DFT results

Formula; Symmetry; Theory; Remark; Result
cubic perovskite CsCaF3; Pm-3m; GGA-PBEsol; without LO-TO splitting; top zone-centre optical mode 367 cm-1
cubic Ag3RbBr4; Pm-3m; GGA-PBEsol; -; "average high-frequency dielectric constant 5.331; isotropically averaged refractive index n(λ → ∞) 2.309; birefringence (n_e − n_o) 0.000"